Calculated properties

r2SCAN+rVV10 run on Cs₂Li₂Te₄U [C2/m, no. 12] finished: NN Li–Te separation = 2.75 Å, NN U–Te separation = 3.07 Å, NN Cs–Te separation = 3.84 Å